{"compound": "SrZnOS (strontium zinc oxysulfide)", "space_group": "Cmc21", "method": "r²SCAN", "phonon entropy at 50 K [J/(mol K)]": 10.8, "phonon entropy at 100 K [J/(mol K)]": 36.0, "phonon entropy at 200 K [J/(mol K)]": 81.2, "phonon entropy at 298 K [J/(mol K)]": 114.4, "phonon entropy at 600 K [J/(mol K)]": 179.6, "phonon entropy at 1000 K [J/(mol K)]": 229.6}